DFT results

1. PbZnF6 (R-3): r2SCAN unit cell volume (hexagonal axes, 24 atoms) 331.4 Å³
2. PtSnS2 (P1): r²SCAN+rVV10 unit cell volume 1343 Å³, number of atoms in the cell 68, volume per atom 19.75 Å³
3. POF (P2<sub>1</sub>, No. 4): LDA unit cell volume (6 atoms) 85.73 Å³, volume per atom 14.29 Å³
4. Mg<sub>3</sub>Au<sub>2</sub>In<sub>4</sub> (C2/m, No. 12): PBEsol unit cell volume 398.0 Å³, number of formula units Z 2
5. CaLa<sub>3</sub>Al<sub>8</sub> (P3m1, No. 156): PBEsol unit cell volume (12 atoms) 259.9 Å³, volume per atom 21.66 Å³
6. SrAsH (P2<sub>1</sub>/m, No. 11): PBEsol unit cell volume 128.7 Å³, number of formula units Z 2
7. ZrSiC<sub>2</sub> (P6<sub>3</sub>mc, No. 186): AM05 unit cell volume 105.4 Å³, number of atoms in the cell 8
8. CuSiP<sub>2</sub> (I-42d, No. 122): r2SCAN cell volume (16 atoms) 283.0 Å³, volume per atom 17.69 Å³
9. Ba<sub>3</sub>HfSn<sub>2</sub>O<sub>9</sub> (P-3m1, No. 164): r2SCAN conventional cell volume 213.8 Å³, number of formula units Z 1
10. Zr<sub>4</sub>Zn<sub>2</sub>In<sub>5</sub> (P2/m, No. 10): r²SCAN+SOC unit cell volume 229.2 Å³, number of atoms in the cell 11, volume per atom 20.84 Å³
11. Na<sub>2</sub>ZnSiTe<sub>4</sub> (I-42m, No. 121): HSEsol cell volume V (Z = 2) 439.5 Å³
12. zinc metatitanate (ZnTiO<sub>3</sub>) (Pnma, No. 62): r2SCAN unit cell volume 199.3 Å³, number of atoms in the cell 20, volume per atom 9.967 Å³
13. CaMgSn<sub>2</sub>O<sub>6</sub> (R3, No. 146): r2SCAN conventional cell volume (hexagonal axes, Z = 3) 360.0 Å³, volume per atom 12.00 Å³
14. TeCl2F2 (C2/c): r²SCAN+D4 cell volume V 485.2 Å³, number of atoms in the cell 20
15. HHgOF (Pnma, No. 62): AM05 volume of the conventional unit cell (Z = 4) 208.8 Å³
16. SrZn<sub>15</sub>S<sub>16</sub> (Pm, No. 6): r²SCANh unit cell volume 651.5 Å³, number of formula units Z 1